Simulation summary

Formula & Symmetry & Theory & Result \\
\hline
Ba3 O9 Pt2 Zr1 & #194 & r2SCAN & r.m.s. amplitude of thermal vibration of O along the c-axis at T = 298 K 0.096 Å; 298 K rms displacement ⟨u_⊥c²⟩^(1/2) of oxygen atoms 0.093 Å \\
Cr3 Mg2 S8 Ti1 & #166 & r2SCAN & r.m.s. amplitude of thermal vibration of S along the c-axis at T = 298 K 0.089 Å; 298 K rms displacement ⟨u_⊥c²⟩^(1/2) of sulfur atoms 0.096 Å \\
Ca1 In4 O8 Sr1 & #160 & r2SCAN & r.m.s. amplitude of thermal vibration of O along the c-axis at T = 298 K 0.090 Å; 298 K rms displacement ⟨u_⊥c²⟩^(1/2) of oxygen atoms 0.088 Å \\
Ca1 Ni2 Si1 & #194 & r2SCAN & r.m.s. amplitude of thermal vibration of Ca along the c-axis at T = 298 K 0.091 Å; 298 K rms displacement ⟨u_⊥c²⟩^(1/2) of calcium atoms 0.107 Å; r.m.s. amplitude of thermal vibration of Ni along the c-axis at T = 298 K 0.099 Å; 298 K rms displacement ⟨u_⊥c²⟩^(1/2) of nickel atoms 0.071 Å; r.m.s. amplitude of thermal vibration of Si along the c-axis at T = 298 K 0.111 Å; 298 K rms displacement ⟨u_⊥c²⟩^(1/2) of silicon atoms 0.070 Å \\
Na1 O6 Si2 V1 & #15 & r²SCAN+U & u_rms(Na) along a at 298 K 0.131 Å; rms displacement of Na along the b axis at 298 K 0.091 Å; r.m.s. amplitude of thermal vibration of Na along the c-axis at T = 298 K 0.110 Å; u_rms(V) along a at 298 K 0.059 Å; rms displacement of V along the b axis at 298 K 0.062 Å; r.m.s. amplitude of thermal vibration of V along the c-axis at T = 298 K 0.060 Å \\
Bi2 Ca1 Mn2 & #11 & r2SCAN & u_rms(Bi) along a at 298 K 0.113 Å; rms displacement of Bi along the b axis at 298 K 0.127 Å; r.m.s. amplitude of thermal vibration of Bi along the c-axis at T = 298 K 0.117 Å \\
Ba1 F2 O5 Te1 W1 & #14 & r2SCAN & u_rms(F) along a at 298 K 0.136 Å; rms displacement of F along the b axis at 298 K 0.131 Å; r.m.s. amplitude of thermal vibration of F along the c-axis at T = 298 K 0.136 Å \\
Be1 P2 Sn1 & #122 & r2SCAN & r.m.s. amplitude of thermal vibration of Be along the c-axis at T = 298 K 0.091 Å; 298 K rms displacement ⟨u_⊥c²⟩^(1/2) of beryllium atoms 0.092 Å; r.m.s. amplitude of thermal vibration of Sn along the c-axis at T = 298 K 0.081 Å; 298 K rms displacement ⟨u_⊥c²⟩^(1/2) of tin atoms 0.080 Å; r.m.s. amplitude of thermal vibration of P along the c-axis at T = 298 K 0.080 Å; 298 K rms displacement ⟨u_⊥c²⟩^(1/2) of phosphorus atoms 0.080 Å \\
GeSi2As3 & C2/m & r²SCAN+rVV10 & u_rms(As) along a at 298 K 0.117 Å; rms displacement of As along the b axis at 298 K 0.095 Å; r.m.s. amplitude of thermal vibration of As along the c-axis at T = 298 K 0.108 Å \\
CaBiO2Cl & P21/m & r2SCAN & u_rms(O) along a at 298 K 0.122 Å; rms displacement of O along the b axis at 298 K 0.095 Å; r.m.s. amplitude of thermal vibration of O along the c-axis at T = 298 K 0.092 Å; u_rms(Cl) along a at 298 K 0.114 Å; rms displacement of Cl along the b axis at 298 K 0.163 Å; r.m.s. amplitude of thermal vibration of Cl along the c-axis at T = 298 K 0.127 Å \\
AgMg2InS4 & Cm & r2SCAN & u_rms(Ag) along a at 298 K 0.180 Å; rms displacement of Ag along the b axis at 298 K 0.204 Å; r.m.s. amplitude of thermal vibration of Ag along the c-axis at T = 298 K 0.200 Å; u_rms(Mg) along a at 298 K 0.132 Å; rms displacement of Mg along the b axis at 298 K 0.119 Å; r.m.s. amplitude of thermal vibration of Mg along the c-axis at T = 298 K 0.125 Å \\
Bi1 Cs2 Na1 & #194 & r²SCAN+rVV10 & r.m.s. amplitude of thermal vibration of Cs along the c-axis at T = 298 K 0.171 Å; 298 K rms displacement ⟨u_⊥c²⟩^(1/2) of cesium atoms 0.185 Å; r.m.s. amplitude of thermal vibration of Na along the c-axis at T = 298 K 0.213 Å; 298 K rms displacement ⟨u_⊥c²⟩^(1/2) of sodium atoms 0.179 Å; r.m.s. amplitude of thermal vibration of Bi along the c-axis at T = 298 K 0.166 Å; 298 K rms displacement ⟨u_⊥c²⟩^(1/2) of bismuth atoms 0.142 Å \\
sanguite (KCuCl3) & P21/c & r2SCAN & u_rms(Cl) along a at 298 K 0.175 Å; rms displacement of Cl along the b axis at 298 K 0.139 Å; r.m.s. amplitude of thermal vibration of Cl along the c-axis at T = 298 K 0.167 Å \\
Cu1 K2 Nb1 S4 & #70 & r²SCAN+rVV10 & u_rms(K) along a at 298 K 0.175 Å; rms displacement of K along the b axis at 298 K 0.163 Å; r.m.s. amplitude of thermal vibration of K along the c-axis at T = 298 K 0.162 Å; u_rms(Cu) along a at 298 K 0.100 Å; rms displacement of Cu along the b axis at 298 K 0.156 Å; r.m.s. amplitude of thermal vibration of Cu along the c-axis at T = 298 K 0.171 Å \\
Dy1 Na1 Ni1 O6 W1 & #4 & r²SCAN+U & u_rms(Na) along a at 298 K 0.106 Å; rms displacement of Na along the b axis at 298 K 0.112 Å; r.m.s. amplitude of thermal vibration of Na along the c-axis at T = 298 K 0.113 Å; u_rms(Dy) along a at 298 K 0.067 Å; rms displacement of Dy along the b axis at 298 K 0.064 Å; r.m.s. amplitude of thermal vibration of Dy along the c-axis at T = 298 K 0.067 Å \\
MgZnO2 & P3m1 & r2SCAN & r.m.s. amplitude of thermal vibration of Mg along the c-axis at T = 298 K 0.081 Å; 298 K rms displacement ⟨u_⊥c²⟩^(1/2) of magnesium atoms 0.082 Å; r.m.s. amplitude of thermal vibration of Zn along the c-axis at T = 298 K 0.071 Å; 298 K rms displacement ⟨u_⊥c²⟩^(1/2) of zinc atoms 0.091 Å; r.m.s. amplitude of thermal vibration of O along the c-axis at T = 298 K 0.075 Å; 298 K rms displacement ⟨u_⊥c²⟩^(1/2) of oxygen atoms 0.083 Å \\
Cs3AlGe2O7 & C2/c & r2SCAN & u_rms(Ge) along a at 298 K 0.100 Å; rms displacement of Ge along the b axis at 298 K 0.106 Å; r.m.s. amplitude of thermal vibration of Ge along the c-axis at T = 298 K 0.095 Å; u_rms(O) along a at 298 K 0.133 Å; rms displacement of O along the b axis at 298 K 0.126 Å; r.m.s. amplitude of thermal vibration of O along the c-axis at T = 298 K 0.133 Å \\
Cr1 O8 Sc2 Te1 & #65 & r2SCAN & u_rms(Te) along a at 298 K 0.049 Å; rms displacement of Te along the b axis at 298 K 0.057 Å; r.m.s. amplitude of thermal vibration of Te along the c-axis at T = 298 K 0.047 Å; u_rms(O) along a at 298 K 0.074 Å; rms displacement of O along the b axis at 298 K 0.082 Å; r.m.s. amplitude of thermal vibration of O along the c-axis at T = 298 K 0.067 Å \\
Li1 Mg2 N4 Re1 & #31 & r2SCAN & u_rms(Re) along a at 298 K 0.060 Å; rms displacement of Re along the b axis at 298 K 0.057 Å; r.m.s. amplitude of thermal vibration of Re along the c-axis at T = 298 K 0.065 Å; u_rms(N) along a at 298 K 0.080 Å; rms displacement of N along the b axis at 298 K 0.079 Å; r.m.s. amplitude of thermal vibration of N along the c-axis at T = 298 K 0.086 Å \\
N2 V3 & #167 & r2SCAN & r.m.s. amplitude of thermal vibration of V along the c-axis at T = 298 K 0.057 Å; 298 K rms displacement ⟨u_⊥c²⟩^(1/2) of vanadium atoms 0.055 Å; r.m.s. amplitude of thermal vibration of N along the c-axis at T = 298 K 0.061 Å; 298 K rms displacement ⟨u_⊥c²⟩^(1/2) of nitrogen atoms 0.060 Å \\
LaMn2Ge2 & I4/mmm & r2SCAN & r.m.s. amplitude of thermal vibration of La along the c-axis at T = 298 K 0.083 Å; 298 K rms displacement ⟨u_⊥c²⟩^(1/2) of lanthanum atoms 0.076 Å; r.m.s. amplitude of thermal vibration of Mn along the c-axis at T = 298 K 0.083 Å; 298 K rms displacement ⟨u_⊥c²⟩^(1/2) of manganese atoms 0.088 Å; r.m.s. amplitude of thermal vibration of Ge along the c-axis at T = 298 K 0.087 Å; 298 K rms displacement ⟨u_⊥c²⟩^(1/2) of germanium atoms 0.081 Å \\
calcioaravaipaite (Ca₂PbAlF₉) & - & r²SCAN+rVV10 & u_rms(Al) along a at 298 K 0.084 Å; rms displacement of Al along the b axis at 298 K 0.084 Å; r.m.s. amplitude of thermal vibration of Al along the c-axis at T = 298 K 0.075 Å; u_rms(F) along a at 298 K 0.111 Å; rms displacement of F along the b axis at 298 K 0.111 Å; r.m.s. amplitude of thermal vibration of F along the c-axis at T = 298 K 0.110 Å \\
Ca1 Mo1 O3 & #14 & r²SCAN+U & u_rms(O) along a at 298 K 0.081 Å; rms displacement of O along the b axis at 298 K 0.079 Å; r.m.s. amplitude of thermal vibration of O along the c-axis at T = 298 K 0.080 Å \\
Ba2 In2 O5 & #46 & r2SCAN & u_rms(O) along a at 298 K 0.097 Å; rms displacement of O along the b axis at 298 K 0.101 Å; r.m.s. amplitude of thermal vibration of O along the c-axis at T = 298 K 0.108 Å \\